- CrNi5(110) surface (space group P4/mmm), 3.5 Å film: PBEsol+DMFT linear specific heat coefficient γ 120.72 mJ/(mol K²)
- niobium monoboride (NbB) (space group Pnma): r2SCAN meta-GGA lowest zone-center optical phonon frequency (negative if imaginary) 207.5 cm⁻¹, directionally averaged linear coefficient of thermal expansion (CTE) at 300 K 4.898 ppm/°C, macroscopic Grüneisen parameter at 300 K 1.505, Cp (300 K) 36.96 J/(mol K), S_298.15 31.16 J/(mol K); vs expt.: NbB (Cmcm): linear thermal expansion coefficient 12.9 10⁻⁶/K (300 to 1300 K), standard entropy 8.91 cal/(mol K) (298 K)